First-principles data

HSE gives In3BP4 (No. 38) (keeping the Ga3BP4 lattice) a theoretical band gap Eg of 0.77 eV.